First-principles data

* CuFe₃(PO₄)₄ (Pm, #6): r²SCAN+U ∂Eg/∂p 17.1 meV/GPa, calculated hydrostatic deformation potential of the gap (dE_g/dlnV) -0.94 eV, normalized volume derivative of the magnetic moment, (V/M)(dM/dV) 0.02, bulk modulus under hydrostatic loading 55.1 GPa
* perovskite LaZrO₂N: DFT (r2SCAN) ∂Eg/∂p -7.9 meV/GPa, calculated hydrostatic deformation potential of the gap (dE_g/dlnV) 1.42 eV, calculated rate of change of the minimum vertical gap with the natural logarithm of volume 1.24 eV, bulk modulus under hydrostatic loading 180 GPa
* MnHfSe₃ (Ama2, #40): r²SCAN+rVV10 ∂Eg/∂p -106 meV/GPa, calculated hydrostatic deformation potential of the gap (dE_g/dlnV) 3.09 eV, calculated rate of change of the minimum vertical gap with the natural logarithm of volume 3.06 eV, normalized volume derivative of the magnetic moment, (V/M)(dM/dV) 0.10, bulk modulus under hydrostatic loading 29.3 GPa
* Y₂ZnS₄ (Pnma, #62): DFT (r2SCAN) ∂Eg/∂p -19.3 meV/GPa, calculated hydrostatic deformation potential of the gap (dE_g/dlnV) 1.35 eV, calculated rate of change of the minimum vertical gap with the natural logarithm of volume 1.35 eV, bulk modulus under hydrostatic loading 70.2 GPa
* AgAuS (P2₁/m, #11): r²SCAN+rVV10 ∂Eg/∂p -129 meV/GPa, calculated hydrostatic deformation potential of the gap (dE_g/dlnV) 5.04 eV, calculated rate of change of the minimum vertical gap with the natural logarithm of volume 5.04 eV, bulk modulus under hydrostatic loading 39.1 GPa
* strontium hexaaluminate (SrAl₁₂O₁₉) (P6₃mc, #186): DFT (r2SCAN) ∂Eg/∂p 34.3 meV/GPa, calculated hydrostatic deformation potential of the gap (dE_g/dlnV) -6.90 eV, calculated rate of change of the minimum vertical gap with the natural logarithm of volume -6.90 eV, bulk modulus under hydrostatic loading 201 GPa
* sodium iron double molybdate (NaFeMo₂O₈) (C2/c, #15): r²SCAN+U ∂Eg/∂p -27.1 meV/GPa, calculated hydrostatic deformation potential of the gap (dE_g/dlnV) 0.90 eV, calculated rate of change of the minimum vertical gap with the natural logarithm of volume 0.85 eV, normalized volume derivative of the magnetic moment, (V/M)(dM/dV) 0.02, bulk modulus under hydrostatic loading 33.4 GPa
* HgZnSe₂ (Pmn2₁, #31): r²SCAN+rVV10 ∂Eg/∂p 39.9 meV/GPa, calculated hydrostatic deformation potential of the gap (dE_g/dlnV) -2.34 eV, calculated rate of change of the minimum vertical gap with the natural logarithm of volume -2.34 eV, bulk modulus under hydrostatic loading 58.7 GPa
* Al(SO₄)F (C2/c, #15): DFT (r2SCAN) ∂Eg/∂p 90.1 meV/GPa, calculated hydrostatic deformation potential of the gap (dE_g/dlnV) -8.27 eV, calculated rate of change of the minimum vertical gap with the natural logarithm of volume -8.27 eV, bulk modulus under hydrostatic loading 91.7 GPa